First-principles data

YbIrSn [P-62m] was studied in r2SCAN meta-GGA, where its electrons per atom (filled shells, Yb 5d) equals 2.0, its band centre from the Fermi level (filled shells, Yb 5d) equals -3.44 eV, its electrons per atom (filled shells, Yb 4f) equals 13.6, its band centre from the Fermi level (filled shells, Yb 4f) equals -0.34 eV, its electrons per atom (filled shells, Ir 5d) equals 8.2 and its band centre from the Fermi level (filled shells, Ir 5d) equals -2.43 eV.
rhombohedral ordered Al0.5Ga0.5Sb [R3m] (4:4 superlattice) was studied in HSE06 hybrid DFT, where its calculated band gap equals 1.12 eV.
Within HSE06 hybrid DFT, monoclinic Hf2Ta3Sb4 [Cm] (remark: doubtful: it includes the strain energy of another functional's geometry) is found to have an energy of mixing from Hf5Sb4 and Ta5Sb4 in the I4/m structure of 49.79 meV/atom.
InIBr2 [P-1] was studied in r²SCAN+rVV10, where its hole density of states mass equals 1.9 m_e, its effective density of valence states at 300 K equals 6.7e+19 per cm³ and its distance to the next valence band equals 0.30 eV.
Within HSE06 + spin-orbit coupling, the In0.1875Ga0.8125As0.6875Sb0.3125/AlAsSb (37.5% Sb) interface on a (001) AlAs0.625Sb0.375 substrate is found to have an electron barrier from the first layer into the second of 0.547 eV, a hole barrier from the first layer into the second of 0.415 eV, a calculated first layer's gap of 0.597 eV and a calculated second layer's gap of 1.559 eV.
the Hf(10-10)/zinc-blende BN(110) interface was studied in r²SCAN+rVV10 (remark: this method failed a lab check: work of separation), where its work of separation equals 2.62 J/m².
trigonal TmInSnCl6 [P312] was studied in HSE06 hybrid DFT (remark: 4f levels left out), where its calculated band gap equals 4.06 eV.
Within r2SCAN meta-GGA, Ta2C on CdSe(000-1) is found to have an interface energy of 0.50 J/m².
Within r2SCAN meta-GGA, Ba3Fe2O5Te [P4/mmm] is found to have an energy above hull of 34 meV/atom, a cohesive energy of 5.17 eV/atom, a density of 6.17 g/cm³ and a formation energy with spin-orbit coupling of -2.270 eV/atom.
Within r2SCAN meta-GGA, Lu2O2(CO3) [Fmm2] is found to have a hole mass (along c) of 0.64 m_e and a hole mass (along a) of 5.5 m_e.
1L-WTeS/1L-Mo0.5W0.5S2 was studied in r²SCAN+rVV10 with HSE06 band edges, where its electron barrier from the lower sheet into the upper equals -0.355 eV.
orthorhombic Ti2Rh5Si [Pbam] was studied in r2SCAN meta-GGA, where its states at the Fermi level equals 0.42 per eV per atom.